First-principles data

According to PBEsol, Reuss's bound at 300 K, Sc3TiCo4 [Im-3m] has a Reuss lower bound on the bulk modulus at T = 300 K from GGA-PBEsol of 133.1 GPa.